According to r2SCAN, C14 Laves phase KNa2 has a plasma energy ħω_p (r2SCAN) of 4.03 eV, a 300 K resistivity of 8-nm-wide square nanowires calculated with the r²SCAN functional of 29.0 μΩ cm, a phonon contribution to the electrical resistivity at 77 K (Ziman formula) of 2.13 μΩ cm, a τ_Drude (300 K, r2SCAN) of 29.7 fs, a phonon-limited temperature coefficient of resistivity α (r2SCAN, 300 K) of 0.343 % per K and a r2SCAN electrical resistivity anisotropy ratio (max/min) of 1.07.